First-principles data

cubic perovskite CrSrO3 (#221), double counting: following, kelvin: 600 by PBEsol+DMFT at 600 K, paramagnetic -> calculated paramagnetic-phase band gap from dynamical mean-field theory 0.0 eV, m*/m_DFT from DMFT 3.2, Sommerfeld coefficient γ per formula unit from DMFT 25.9 mJ/(mol K²), largest long-time local moment (z component, paramagnetic DMFT) 1.7 μ_B, largest equal-time local moment ⟨m_z²⟩^(1/2) from dynamical mean-field theory (DMFT) 2.27 μ_B